First-principles data

formula & symmetry & functional & remark & result \\
\hline
Y$_{4}$Ga$_{5}$Ge & C2/m & r2SCAN meta-GGA & - & ρ 5.936 g/cm³; nearest-neighbor distance averaged over all atoms 2.790 angstrom; unit cell dimension a 7.279 angstrom; b 8.950 angstrom; unit cell dimension c 7.280 angstrom; β (conventional cell) 113.6 deg \\
Cd$_{2}$ZnS$_{3}$ & Imm2 & r2SCAN meta-GGA & - & ρ 4.60 g/cm³; energy above the convex hull of competing phases 12 meV/atom; cohesive energy 2.92 eV/atom \\
PtAs & P-3m1 & DFT (PBEsol) & - & ρ 11.70 g/cm³; energy above the convex hull of competing phases 78 meV/atom; electronic DOS g(E$_{F}$) 0.37 per eV per atom \\
amorphous Al55Si45 oxynitride with 30% N & - & r2SCAN+rVV10 & a learned potential made the glass & mass density 2.93 g/cm³ \\